DFT results

Crystal & Symmetry & Functional & Remark & Result \\
\hline
orthorhombic potassium hypochromate (K$_3$CrO$_4$) & Fmm2 & r2SCAN+U & - & energy above the convex hull 43 meV per atom; volumetric mass density 2.81 g/cm³ \\
monoclinic BaCoO$_5$Sb & C2/c & r2SCAN+U & - & valence-band separation E$_{v1}$ − E$_{v2}$ within the VBM spin channel 0.00 eV \\
Cs3LiPd2H4 & Amm2 & PBEsol & doubtful & average high-frequency dielectric constant 7.404; directionally averaged long-wavelength refractive index 2.721 \\
monoclinic As$_4$Mn$_3$Rh & P2/m & r²SCAN & - & average Bader volume of Mn 11.6 Å³; average Bader volume of Rh 16.4 Å³; average Bader volume of As 21.8 Å³ \\
CaCu2S2 & P-3m1 & r²SCAN & - & upper limit of the phonon spectrum 351 1/cm; highest zone-center longitudinal optical phonon frequency 328 1/cm; phonon band centre 176 1/cm; equivalent Debye temperature for the first phonon frequency moment 337 K; largest phonon DOS gap 12 1/cm; zero-point energy 32.7 meV per atom \\
tetragonal Cs$_2$O$_2$Pt & I4/mmm & r2SCAN+rVV10 & without LO-TO splitting & ω$_{max}$(Γ) 775 1/cm \\
triclinic F$_4$InZn & P1 & r²SCAN & signs depend on the cell's orientation & nonlinear optical coefficient d$_{14}$ 0.14 pm/V; nonlinear optical coefficient d$_{32}$ 0.04 pm/V; nonlinear optical coefficient d$_{31}$ -0.02 pm/V; nonlinear optical coefficient d$_{23}$ -0.02 pm/V \\
trigonal ordered Ba$_{0.5}$Sr$_{0.5}$AlGe & P$\bar{3}$m1 & r²SCAN & - & Im ε$_{inter}$ at ħω = 0.5 eV 13; Im ε$_{inter}$ at ħω = 0.75 eV 11; Im ε$_{inter}$ at ħω = 1 eV 8.4; Im ε$_{inter}$ at ħω = 1.25 eV 5.8; Im ε$_{inter}$ at ħω = 1.5 eV 5.3; Im ε$_{inter}$ at ħω = 2 eV 10 \\